Simulation summary

Bi3PoCl7 (space group P3m1) by r2SCAN shifted to the HSE06 gap with spin–orbit coupling => calculated onset energy in excess of the band gap Eg 0.36 eV, optical absorption edge at 10 μm⁻¹ (direct transitions only) 2.04 eV, optical absorption coefficient for vertical transitions at a wavelength of 589 nm 16 per μm, photovoltaic efficiency limit of a 0.5 μm film from direct optical transitions 18.2 %
Li₃Ni₂Fe₂O₈ (space group P1̄, no. 2) by r2SCAN+U shifted to the HSE06 gap => calculated onset energy in excess of the band gap Eg 0.73 eV, optical absorption edge at 10 μm⁻¹ (direct transitions only) 2.28 eV, optical absorption coefficient for vertical transitions at a wavelength of 589 nm 4.4 per μm, photovoltaic efficiency limit of a 0.5 μm film from direct optical transitions 14.3 %
La₄N₂Te₂Se (space group C2/m, no. 12) by r2SCAN+rVV10 shifted to the HSE06 gap => calculated onset energy in excess of the band gap Eg 0.29 eV, optical absorption edge at 10 μm⁻¹ (direct transitions only) 2.96 eV, optical absorption coefficient for vertical transitions at a wavelength of 589 nm 5.3 per μm, photovoltaic efficiency limit of a 0.5 μm film from direct optical transitions 24.1 %
CsZn₄As₃ (space group P4/mmm, no. 123) by r2SCAN shifted to the HSE06 gap => calculated onset energy in excess of the band gap Eg 1.18 eV, optical absorption edge at 10 μm⁻¹ (direct transitions only) 2.73 eV, optical absorption coefficient for vertical transitions at a wavelength of 589 nm 3.3 per μm, photovoltaic efficiency limit of a 0.5 μm film from direct optical transitions 8.4 %
CsAgAu2Se2 (space group C2/m) by r2SCAN+rVV10 shifted to the HSE06 gap => calculated onset energy in excess of the band gap Eg 0.39 eV, optical absorption edge at 10 μm⁻¹ (direct transitions only) 3.13 eV, optical absorption coefficient for vertical transitions at a wavelength of 589 nm 0.00 per μm, photovoltaic efficiency limit of a 0.5 μm film from direct optical transitions 9.6 %
MoN₂F₄ (space group P1̄, no. 2) by r2SCAN+U+rVV10 shifted to the HSE06 gap => calculated onset energy in excess of the band gap Eg 0.03 eV, optical absorption coefficient for vertical transitions at a wavelength of 589 nm 0.00 per μm, photovoltaic efficiency limit of a 0.5 μm film from direct optical transitions 3.0 %
Ag₂CdSiO₄ (space group I4̄, no. 82) by r2SCAN shifted to the HSE06 gap => calculated onset energy in excess of the band gap Eg 1.60 eV, optical absorption edge at 10 μm⁻¹ (direct transitions only) 4.08 eV, optical absorption coefficient for vertical transitions at a wavelength of 589 nm 0.00 per μm, photovoltaic efficiency limit of a 0.5 μm film from direct optical transitions 5.0 %
PuICl₆ (space group C2/m, no. 12) by r2SCAN+rVV10 shifted to the HSE06 gap => calculated onset energy in excess of the band gap Eg 0.09 eV, optical absorption edge at 10 μm⁻¹ (direct transitions only) 2.48 eV, optical absorption coefficient for vertical transitions at a wavelength of 589 nm 3.0 per μm, photovoltaic efficiency limit of a 0.5 μm film from direct optical transitions 23.8 %
gamma-caesium lead triiodide by r2SCAN+rVV10 shifted to the HSE06 gap => calculated onset energy in excess of the band gap Eg 0.09 eV, optical absorption edge at 10 μm⁻¹ (direct transitions only) 2.96 eV, optical absorption coefficient for vertical transitions at a wavelength of 589 nm 0.00 per μm, photovoltaic efficiency limit of a 0.5 μm film from direct optical transitions 13.9 %
AgCd₃PS₆ (space group Cc, no. 9) by r2SCAN shifted to the HSE06 gap => calculated onset energy in excess of the band gap Eg 0.14 eV, optical absorption edge at 10 μm⁻¹ (direct transitions only) 3.85 eV, optical absorption coefficient for vertical transitions at a wavelength of 589 nm 0.00 per μm, photovoltaic efficiency limit of a 0.5 μm film from direct optical transitions 8.2 %
C₄₂H₂₂N₈O₂ (space group C2, no. 5) by r2SCAN+rVV10 shifted to the HSE06 gap => calculated onset energy in excess of the band gap Eg 0.11 eV, optical absorption edge at 10 μm⁻¹ (direct transitions only) 2.53 eV, optical absorption coefficient for vertical transitions at a wavelength of 589 nm 0.097 per μm, photovoltaic efficiency limit of a 0.5 μm film from direct optical transitions 20.2 %
AgBSe₂ (space group P2₁, no. 4) by r2SCAN shifted to the HSE06 gap => calculated onset energy in excess of the band gap Eg 0.46 eV, optical absorption edge at 10 μm⁻¹ (direct transitions only) 2.50 eV, optical absorption coefficient for vertical transitions at a wavelength of 589 nm 7.5 per μm, photovoltaic efficiency limit of a 0.5 μm film from direct optical transitions 16.6 %
Na2V3O5(PO4)2 (space group Pccn) by r2SCAN+U shifted to the HSE06 gap => calculated onset energy in excess of the band gap Eg 0.01 eV, optical absorption edge at 10 μm⁻¹ (direct transitions only) 2.55 eV, optical absorption coefficient for vertical transitions at a wavelength of 589 nm 0.00 per μm, photovoltaic efficiency limit of a 0.5 μm film from direct optical transitions 8.6 %
V2(PO4)3 (space group P21/c) by r2SCAN+U shifted to the HSE06 gap => calculated onset energy in excess of the band gap Eg 0.05 eV, optical absorption edge at 10 μm⁻¹ (direct transitions only) 2.30 eV, optical absorption coefficient for vertical transitions at a wavelength of 589 nm 3.0 per μm, photovoltaic efficiency limit of a 0.5 μm film from direct optical transitions 20.9 %
Al₂AmS₄ (space group Cccm, no. 66) by r2SCAN shifted to the HSE06 gap => calculated onset energy in excess of the band gap Eg 0.17 eV, optical absorption edge at 10 μm⁻¹ (direct transitions only) 3.14 eV, optical absorption coefficient for vertical transitions at a wavelength of 589 nm 0.00 per μm, photovoltaic efficiency limit of a 0.5 μm film from direct optical transitions 12.5 %
Cd₃AsIBr₂ (space group Pm, no. 6) by r2SCAN+rVV10 shifted to the HSE06 gap => calculated onset energy in excess of the band gap Eg 0.13 eV, optical absorption edge at 10 μm⁻¹ (direct transitions only) 2.96 eV, optical absorption coefficient for vertical transitions at a wavelength of 589 nm 1.7 per μm, photovoltaic efficiency limit of a 0.5 μm film from direct optical transitions 23.7 %
CsNaTiS₃ (space group C2/c, no. 15) by r2SCAN+rVV10 shifted to the HSE06 gap => calculated onset energy in excess of the band gap Eg 0.00 eV, optical absorption edge at 10 μm⁻¹ (direct transitions only) 2.78 eV, optical absorption coefficient for vertical transitions at a wavelength of 589 nm 0.00 per μm, photovoltaic efficiency limit of a 0.5 μm film from direct optical transitions 15.7 %
SnSbO₄ (space group Cmmm, no. 65) by r2SCAN shifted to the HSE06 gap => calculated onset energy in excess of the band gap Eg 0.89 eV, optical absorption edge at 10 μm⁻¹ (direct transitions only) 2.16 eV, optical absorption coefficient for vertical transitions at a wavelength of 589 nm 2.3 per μm, photovoltaic efficiency limit of a 0.5 μm film from direct optical transitions 10.2 %
CaIr₂P₂ (space group P3₂21, no. 154) by r2SCAN shifted to the HSE06 gap => calculated onset energy in excess of the band gap Eg 0.00 eV, optical absorption edge at 10 μm⁻¹ (direct transitions only) 0.89 eV, optical absorption coefficient for vertical transitions at a wavelength of 589 nm 55 per μm, photovoltaic efficiency limit of a 0.5 μm film from direct optical transitions 24.2 %
RaAm(PO4)2 (space group C2/c) by r2SCAN shifted to the HSE06 gap => calculated onset energy in excess of the band gap Eg 0.04 eV, optical absorption coefficient for vertical transitions at a wavelength of 589 nm 2.1 per μm, photovoltaic efficiency limit of a 0.5 μm film from direct optical transitions 20.5 %
Na2Pb3S4 (space group C2/m) by r2SCAN+rVV10 shifted to the HSE06 gap => calculated onset energy in excess of the band gap Eg 0.15 eV, optical absorption edge at 10 μm⁻¹ (direct transitions only) 2.76 eV, optical absorption coefficient for vertical transitions at a wavelength of 589 nm 0.00 per μm, photovoltaic efficiency limit of a 0.5 μm film from direct optical transitions 17.6 %
Pb₂HfS₄ (space group Pbam, no. 55) by r2SCAN shifted to the HSE06 gap with spin–orbit coupling => calculated onset energy in excess of the band gap Eg 0.18 eV, optical absorption edge at 10 μm⁻¹ (direct transitions only) 2.42 eV, optical absorption coefficient for vertical transitions at a wavelength of 589 nm 6.1 per μm, photovoltaic efficiency limit of a 0.5 μm film from direct optical transitions 26.2 %
Cd2SbAt (space group I-42d) by r2SCAN+rVV10 shifted to the HSE06 gap => calculated onset energy in excess of the band gap Eg 0.07 eV, optical absorption edge at 10 μm⁻¹ (direct transitions only) 2.26 eV, optical absorption coefficient for vertical transitions at a wavelength of 589 nm 7.7 per μm, photovoltaic efficiency limit of a 0.5 μm film from direct optical transitions 29.0 %
C12H13N3O4S (space group P-1) by r2SCAN+rVV10 shifted to the HSE06 gap => calculated onset energy in excess of the band gap Eg 0.10 eV, optical absorption edge at 10 μm⁻¹ (direct transitions only) 3.85 eV, optical absorption coefficient for vertical transitions at a wavelength of 589 nm 0.00 per μm, photovoltaic efficiency limit of a 0.5 μm film from direct optical transitions 11.2 %
Sr₂Cu₃O₄Cl₂ (space group I4/mmm, no. 139) by r2SCAN shifted to the HSE06 gap => calculated onset energy in excess of the band gap Eg 1.12 eV, optical absorption edge at 10 μm⁻¹ (direct transitions only) 3.59 eV, optical absorption coefficient for vertical transitions at a wavelength of 589 nm 0.00 per μm, photovoltaic efficiency limit of a 0.5 μm film from direct optical transitions 0.6 %
NaAuUTe₃ (space group Cmcm, no. 63) by r2SCAN+rVV10 shifted to the HSE06 gap => calculated onset energy in excess of the band gap Eg 0.47 eV, optical absorption edge at 10 μm⁻¹ (direct transitions only) 1.76 eV, optical absorption coefficient for vertical transitions at a wavelength of 589 nm 12 per μm, photovoltaic efficiency limit of a 0.5 μm film from direct optical transitions 20.2 %
CsGdCrS₃ (space group Cmcm, no. 63) by r2SCAN+rVV10 shifted to the HSE06 gap => calculated onset energy in excess of the band gap Eg 0.08 eV, optical absorption edge at 10 μm⁻¹ (direct transitions only) 3.58 eV, optical absorption coefficient for vertical transitions at a wavelength of 589 nm 0.00 per μm, photovoltaic efficiency limit of a 0.5 μm film from direct optical transitions 15.7 %
Sr₂FeGe₂O₇ (space group P2₁2₁2, no. 18) by r2SCAN+U shifted to the HSE06 gap => calculated onset energy in excess of the band gap Eg 1.85 eV, optical absorption edge at 10 μm⁻¹ (direct transitions only) 5.69 eV, optical absorption coefficient for vertical transitions at a wavelength of 589 nm 0.016 per μm, photovoltaic efficiency limit of a 0.5 μm film from direct optical transitions 2.6 %
TlPbSeI (space group R3m, no. 160) by r2SCAN shifted to the HSE06 gap with spin–orbit coupling => calculated onset energy in excess of the band gap Eg 0.36 eV, optical absorption edge at 10 μm⁻¹ (direct transitions only) 1.96 eV, optical absorption coefficient for vertical transitions at a wavelength of 589 nm 14 per μm, photovoltaic efficiency limit of a 0.5 μm film from direct optical transitions 21.8 %
Na₂CaIrCl₈ (space group P2/m, no. 10) by r2SCAN+rVV10 shifted to the HSE06 gap => calculated onset energy in excess of the band gap Eg 0.28 eV, optical absorption edge at 10 μm⁻¹ (direct transitions only) 1.79 eV, photovoltaic efficiency limit of a 0.5 μm film from direct optical transitions 24.8 %
Rb₂NaInSb₂ (space group Ibam, no. 72) by r2SCAN+rVV10 shifted to the HSE06 gap => calculated onset energy in excess of the band gap Eg 0.38 eV, optical absorption edge at 10 μm⁻¹ (direct transitions only) 2.03 eV, optical absorption coefficient for vertical transitions at a wavelength of 589 nm 12 per μm, photovoltaic efficiency limit of a 0.5 μm film from direct optical transitions 22.2 %
Sr₃V₂O₆ (space group P1̄, no. 2) by r2SCAN+U shifted to the HSE06 gap => calculated onset energy in excess of the band gap Eg 0.14 eV, optical absorption edge at 10 μm⁻¹ (direct transitions only) 2.74 eV, optical absorption coefficient for vertical transitions at a wavelength of 589 nm 0.00 per μm, photovoltaic efficiency limit of a 0.5 μm film from direct optical transitions 9.0 %